DFT results

[HSE06 with spin–orbit coupling] 1T-HfS2 (space group P-3m1): undoped conductivity over relaxation time (a, 900 K) = 0.00024 ×10¹⁸ per Ω m s, undoped conductivity over relaxation time (c, 900 K) = 0.00020 ×10¹⁸ per Ω m s
[HSE] hexagonal TiCuIn (space group P6₃/mmc): lowest optical phonon at the zone centre (negative if imaginary) = 74.95 cm⁻¹